First-principles data

r²SCAN+SOC predicts that ZnY₂S₄ (space group #227) (remark: The undoped crystal's own electrons and holes change the coefficient by 10 μV/K or more up to 10¹⁸ per cm³ at 900 K, and the second set's often at heavier doping and lower temperature too. Those values hang on the gap, and on giving electrons and holes the same relaxation time. r2SCAN usually makes a gap too narrow. HSE06 gives these bands a gap of 1.61 eV) has an intrinsic Seebeck coefficient at 600 K of -533 uV/K and an intrinsic Seebeck coefficient at 900 K of -354 uV/K.
r²SCAN+SOC predicts that yttrium titanium oxysulfide (space group #139) (remark: The undoped crystal's own electrons and holes change the coefficient by 10 μV/K or more up to 10¹⁸ per cm³ at 900 K, and the second set's often at heavier doping and lower temperature too. Those values hang on the gap, and on giving electrons and holes the same relaxation time. r2SCAN usually makes a gap too narrow. HSE06 gives these bands a gap of 1.91 eV) has a Seebeck coefficient along a at zero doping and T = 600 K of -163 uV/K, a Seebeck coefficient along a at zero doping and T = 900 K of -172 uV/K, a thermopower S (undoped, c direction, 600 K) of 1250 uV/K and a thermopower S (undoped, c direction, 900 K) of 863 uV/K.
r²SCAN+SOC predicts that thulium pentaphosphide (space group #11) (remark: The undoped crystal's own electrons and holes change the coefficient by 10 μV/K or more up to 10¹⁹ per cm³ at 600 K and up to 10²⁰ at 900 K, and the second set's often at heavier doping and lower temperature too. Those values, of which some even have their sign reversed, hang on the gap, and on giving electrons and holes the same relaxation time. r2SCAN usually makes a gap too narrow. In the DFT code and without spin-orbit coupling, HSE06 gives these bands a gap of 0.69 eV) has an intrinsic Seebeck coefficient along the least conductive principal axis at 300 K of 155 uV/K, an intrinsic Seebeck coefficient along the least conductive principal axis at 600 K of 54 uV/K and an intrinsic Seebeck coefficient along the least conductive principal axis at 900 K of -2 uV/K.
r²SCAN+SOC gives Bi₂Ge₃Te₆ (space group #166) (remark: The undoped crystal's own electrons and holes change the coefficient by 10 μV/K or more up to 10¹⁸ per cm³ at 300 K, up to 10²⁰ at 600 K and up to 10²⁰ at 900 K, and the second set's often at heavier doping and lower temperature too. Those values hang on the gap, and on giving electrons and holes the same relaxation time. r2SCAN usually makes a gap too narrow. HSE06 gives these bands a gap of 0.19 eV) an intrinsic Seebeck coefficient at 300 K of 154 uV/K and an intrinsic Seebeck coefficient at 600 K of 132 uV/K.
r²SCAN+SOC gives kesterite-type CZGeSe (remark: The undoped crystal's own electrons and holes change the coefficient by 10 μV/K or more up to 10¹⁹ per cm³ at 600 K and up to 10²⁰ at 900 K, and the second set's often at heavier doping and lower temperature too. Those values, of which some even have their sign reversed, hang on the gap, and on giving electrons and holes the same relaxation time. r2SCAN usually makes a gap too narrow. HSE06 gives these bands a gap of 0.99 eV) a Seebeck coefficient along a at zero doping and T = 300 K of -383 uV/K, a Seebeck coefficient along a at zero doping and T = 600 K of -200 uV/K, a Seebeck coefficient along a at zero doping and T = 900 K of -143 uV/K, a thermopower S (undoped, c direction, 300 K) of -351 uV/K, a thermopower S (undoped, c direction, 600 K) of -178 uV/K and a thermopower S (undoped, c direction, 900 K) of -94 uV/K.
r²SCAN+SOC predicts that famatinite Cu3SbS4 (space group I-42m) (remark: The undoped crystal's own electrons and holes change the coefficient by 10 μV/K or more up to 10²¹ per cm³ at 300 K, up to 10²¹ at 600 K and up to 10²¹ at 900 K, and the second set's often at heavier doping and lower temperature too. Those values hang on the overlap, and on giving electrons and holes the same relaxation time. r2SCAN can close a real gap. HSE06 gives these bands a gap of 0.43 eV) has an intrinsic Seebeck coefficient at 300 K of 32 uV/K, an intrinsic Seebeck coefficient at 600 K of 41 uV/K and an intrinsic Seebeck coefficient at 900 K of 48 uV/K.
HSE06+SOC predicts that GaZn₂AgSe₄ (space group #6) has a S (undoped, highest-σ direction, 300 K) of -215 uV/K, a S (undoped, highest-σ direction, 600 K) of -140 uV/K, a S (undoped, highest-σ direction, 900 K) of -110 uV/K, an intrinsic Seebeck coefficient along the second most conductive axis at 300 K of -800 uV/K, an intrinsic Seebeck coefficient along the second most conductive axis at 600 K of -434 uV/K and an intrinsic Seebeck coefficient along the second most conductive axis at 900 K of -311 uV/K.
HSE06+SOC gives tetragonal WSi2 (space group I4/mmm) an intrinsic Seebeck coefficient at 300 K of 0 uV/K, an intrinsic Seebeck coefficient at 600 K of 0 uV/K and an intrinsic Seebeck coefficient at 900 K of 0 uV/K.
HSE06+SOC predicts that ordered SnTe₀.₂₅S₀.₇₅ (space group #6) has a S (undoped, highest-σ direction, 600 K) of 488 uV/K, a S (undoped, highest-σ direction, 900 K) of 333 uV/K, an intrinsic Seebeck coefficient along the second most conductive axis at 600 K of -195 uV/K, an intrinsic Seebeck coefficient along the second most conductive axis at 900 K of -133 uV/K, an intrinsic Seebeck coefficient along the least conductive principal axis at 600 K of -708 uV/K and an intrinsic Seebeck coefficient along the least conductive principal axis at 900 K of -588 uV/K.
r²SCAN+SOC predicts that CdAl4Sb4S (space group R3m) (remark: The undoped crystal's own electrons and holes change the coefficient by 10 μV/K or more up to 10¹⁸ per cm³ at 900 K, and the second set's often at heavier doping and lower temperature too. Those values hang on the gap, and on giving electrons and holes the same relaxation time. r2SCAN usually makes a gap too narrow. HSE06 gives these bands a gap of 1.14 eV) has a Seebeck coefficient along a at zero doping and T = 600 K of 34 uV/K, a thermopower S (undoped, c direction, 600 K) of -810 uV/K and a thermopower S (undoped, c direction, 900 K) of -562 uV/K.
r²SCAN+SOC gives ordered Hg₀.₅Cd₀.₅Te (space group #122) (remark: The undoped crystal's own electrons and holes change the coefficient by 10 μV/K or more up to 10¹⁸ per cm³ at 300 K, up to 10¹⁹ at 600 K and up to 10¹⁹ at 900 K, and the second set's often at heavier doping and lower temperature too. Those values, of which some even have their sign reversed, hang on the gap, and on giving electrons and holes the same relaxation time. r2SCAN usually makes a gap too narrow. HSE06 gives these bands a gap of 0.48 eV) a Seebeck coefficient along a at zero doping and T = 300 K of -169 uV/K, a Seebeck coefficient along a at zero doping and T = 600 K of -107 uV/K, a Seebeck coefficient along a at zero doping and T = 900 K of -87 uV/K, a thermopower S (undoped, c direction, 300 K) of -168 uV/K, a thermopower S (undoped, c direction, 600 K) of -107 uV/K and a thermopower S (undoped, c direction, 900 K) of -86 uV/K.
HSE06+SOC gives SnAg₂SrSe₂S₂ (space group #5) an intrinsic Seebeck coefficient at 600 K of -109 uV/K and an intrinsic Seebeck coefficient at 900 K of -59 uV/K.
r²SCAN+SOC predicts that LiB₆C (space group #38) has a Seebeck coefficient along a at zero doping and T = 900 K of -393 uV/K, a Seebeck coefficient along b at zero doping and T = 900 K of -492 uV/K and a thermopower S (undoped, c direction, 900 K) of -91 uV/K.
HSE06+SOC gives Sr3BN3 (space group P4/mmm) an intrinsic Seebeck coefficient at 900 K of -311 uV/K.
r²SCAN+SOC predicts that SnCa₃Te₄ (space group #123) (remark: The undoped crystal's own electrons and holes change the coefficient by 10 μV/K or more up to 10¹⁸ per cm³ at 900 K, and the second set's often at heavier doping and lower temperature too. Those values hang on the gap, and on giving electrons and holes the same relaxation time. r2SCAN usually makes a gap too narrow. HSE06 gives these bands a gap of 0.86 eV) has a Seebeck coefficient along a at zero doping and T = 600 K of 92 uV/K, a Seebeck coefficient along a at zero doping and T = 900 K of 37 uV/K, a thermopower S (undoped, c direction, 600 K) of -623 uV/K and a thermopower S (undoped, c direction, 900 K) of -480 uV/K.
HSE06+SOC predicts that CuAu-ordered GaSb₀.₅As₀.₅ has a Seebeck coefficient along a at zero doping and T = 300 K of -496 uV/K, a Seebeck coefficient along a at zero doping and T = 600 K of -276 uV/K, a Seebeck coefficient along a at zero doping and T = 900 K of -194 uV/K, a thermopower S (undoped, c direction, 300 K) of -601 uV/K, a thermopower S (undoped, c direction, 600 K) of -292 uV/K and a thermopower S (undoped, c direction, 900 K) of -190 uV/K.
HSE06+SOC gives CuAu-I ordered In₀.₅Ga₀.₅As (space group #115) a Seebeck coefficient along a at zero doping and T = 300 K of -766 uV/K, a Seebeck coefficient along a at zero doping and T = 600 K of -399 uV/K, a Seebeck coefficient along a at zero doping and T = 900 K of -260 uV/K, a thermopower S (undoped, c direction, 300 K) of -857 uV/K, a thermopower S (undoped, c direction, 600 K) of -408 uV/K and a thermopower S (undoped, c direction, 900 K) of -260 uV/K.
r²SCAN+SOC predicts that CaAuAs (space group P63/mmc) (remark: The undoped crystal's own electrons and holes change the coefficient by 10 μV/K or more up to 10²⁰ per cm³ at 300 K, up to 10²⁰ at 600 K and up to 10²⁰ at 900 K, and the second set's often at heavier doping and lower temperature too. Those values hang on the overlap, and on giving electrons and holes the same relaxation time. r2SCAN can close a real gap) has a Seebeck coefficient along a at zero doping and T = 300 K of 30 uV/K, a Seebeck coefficient along a at zero doping and T = 600 K of 17 uV/K, a Seebeck coefficient along a at zero doping and T = 900 K of 5 uV/K, a thermopower S (undoped, c direction, 300 K) of 14 uV/K, a thermopower S (undoped, c direction, 600 K) of 25 uV/K and a thermopower S (undoped, c direction, 900 K) of 14 uV/K.
r²SCAN+SOC predicts that Ga₂GeSe (space group #122) (remark: The undoped crystal's own electrons and holes change the coefficient by 10 μV/K or more up to 10¹⁸ per cm³ at 900 K, and the second set's often at heavier doping and lower temperature too. Those values hang on the gap, and on giving electrons and holes the same relaxation time. r2SCAN usually makes a gap too narrow. HSE06 gives these bands a gap of 1.14 eV) has an intrinsic Seebeck coefficient at 600 K of -479 uV/K and an intrinsic Seebeck coefficient at 900 K of -316 uV/K.
HSE06+SOC predicts that MgGe₂Se₃ (space group #71) has an intrinsic Seebeck coefficient at 600 K of -60 uV/K and an intrinsic Seebeck coefficient at 900 K of -47 uV/K.
r²SCAN+SOC predicts that α-yttrium sulfofluoride has a Seebeck coefficient along a at zero doping and T = 900 K of -494 uV/K and a thermopower S (undoped, c direction, 900 K) of -712 uV/K.
HSE06 gives HoD3-type terbium(III) hydride a Seebeck coefficient along a at zero doping and T = 300 K of 33 uV/K, a Seebeck coefficient along a at zero doping and T = 600 K of 19 uV/K, a Seebeck coefficient along a at zero doping and T = 900 K of 15 uV/K, a thermopower S (undoped, c direction, 300 K) of 113 uV/K, a thermopower S (undoped, c direction, 600 K) of 72 uV/K and a thermopower S (undoped, c direction, 900 K) of 57 uV/K.
HSE06+SOC predicts that Ga₂ZnTe₃S (space group #1) has an intrinsic Seebeck coefficient at 900 K of -422 uV/K.
HSE06+SOC predicts that LaBiOSe2 (space group P4/nmm) has a Seebeck coefficient along a at zero doping and T = 300 K of -225 uV/K, a Seebeck coefficient along a at zero doping and T = 600 K of -121 uV/K and a Seebeck coefficient along a at zero doping and T = 900 K of -87 uV/K.
r²SCAN+SOC predicts that TaBa₂O₃N (space group #63) has an intrinsic Seebeck coefficient at 900 K of -260 uV/K.
HSE06+SOC predicts that calcium monophosphide (space group #189) has an intrinsic Seebeck coefficient at 600 K of -240 uV/K and an intrinsic Seebeck coefficient at 900 K of -159 uV/K.
HSE06+SOC gives PtSrSi (space group #198) an intrinsic Seebeck coefficient at 300 K of 6 uV/K, an intrinsic Seebeck coefficient at 600 K of 13 uV/K and an intrinsic Seebeck coefficient at 900 K of 20 uV/K.
r²SCAN+SOC predicts that CuPS₃ (space group #136) (remark: The undoped crystal's own electrons and holes change the coefficient by 10 μV/K or more up to 10¹⁸ per cm³ at 900 K, and the second set's often at heavier doping and lower temperature too. Those values hang on the gap, and on giving electrons and holes the same relaxation time. r2SCAN usually makes a gap too narrow) has an intrinsic Seebeck coefficient at 900 K of 181 uV/K.
HSE06+SOC gives Bi₂Mg₆PN (space group #225) an intrinsic Seebeck coefficient at 300 K of -160 uV/K, an intrinsic Seebeck coefficient at 600 K of -100 uV/K and an intrinsic Seebeck coefficient at 900 K of -120 uV/K.
HSE06+SOC gives NbCuF₆ (space group #225) (remark: The electrons are so heavy that they may hop rather than move in bands, which the calculation assumes) an intrinsic Seebeck coefficient at 900 K of 837 uV/K.
r²SCAN+SOC gives InCuPt₂ (space group #123) (remark: The undoped crystal's own electrons and holes change the coefficient by 10 μV/K or more up to 10²¹ per cm³ at 300 K, up to 10²¹ at 600 K and up to 10²¹ at 900 K, and the second set's often at heavier doping and lower temperature too. Those values hang on the overlap, and on giving electrons and holes the same relaxation time) an intrinsic Seebeck coefficient at 300 K of 1 uV/K, an intrinsic Seebeck coefficient at 600 K of 1 uV/K and an intrinsic Seebeck coefficient at 900 K of 1 uV/K.
r²SCAN+SOC gives Mg4GeSi (space group P4/mmm) (remark: The undoped crystal's own electrons and holes change the coefficient by 10 μV/K or more up to 10¹⁹ per cm³ at 600 K and up to 10²⁰ at 900 K, and the second set's often at heavier doping and lower temperature too. Those values hang on the gap, and on giving electrons and holes the same relaxation time. r2SCAN usually makes a gap too narrow. HSE06 gives these bands a gap of 0.39 eV) an intrinsic Seebeck coefficient at 300 K of -70 uV/K, an intrinsic Seebeck coefficient at 600 K of -4 uV/K and an intrinsic Seebeck coefficient at 900 K of 4 uV/K.